DFT results

Compound	Symmetry	Case	Method	Remark	Result
Y4CuZn2Al	R-3m	-	r2SCAN	-	volume-specific absorption cross-section σ_abs/V of a small sphere in H₂O (400–700 nm) 15 μm²/μm³; volume-specific absorption cross-section σ_abs/V of a small sphere in H₂O (700–1350 nm) 7.0 μm²/μm³
Ba3YZr2O9	P-3m1	-	r2SCAN	-	shortest Zr–O bond length 2.06 Å; shortest Y–O bond length 2.23 Å; shortest Ba–O bond length 3.01 Å
VMo2	Cmcm	-	r2SCAN	-	atomic volume 14.8 Å³/atom
KErS2	R-3m	-	HSE06	4f levels left out	calculated energy band gap 3.26 eV
film of Ru2B3 on Ga2AsP(110)	-	-	r²SCAN with HSE06 band edges	this method failed its lab check	Schottky barrier to the conduction band 0.83 eV; Schottky barrier to the valence band 0.98 eV
zirconium triselenide (ZrSe3)	Cmcm	-	r²SCAN+rVV10	-	first-neighbor distance r(Se–Se) 2.35 Å; shortest Zr–Se bond length 2.73 Å
amorphous Si86Al9P5 oxide	-	-	r²SCAN+rVV10	a learned potential made the glass	volumetric mass density 2.251 g/cm³; Young's modulus (Y) 66.539 GPa; average cation coordination number 3.995; bond length (mean) 1.626 Å; energy of formation -2.943 eV/atom
Li6O(PO4)Br	F-43m	hole-type charge carriers	HSE06+SOC	The holes are so heavy that they may hop rather than move in bands, which the calculation assumes	Seebeck coefficient at 300 K and a carrier concentration of 1e+18 cm⁻³ 852 μV K⁻¹; Seebeck coefficient at 300 K and a carrier concentration of 1e+19 cm⁻³ 654 μV K⁻¹; Seebeck coefficient at 300 K and a carrier concentration of 1e+20 cm⁻³ 456 μV K⁻¹; Seebeck coefficient at 300 K and a carrier concentration of 1e+21 cm⁻³ 258 μV K⁻¹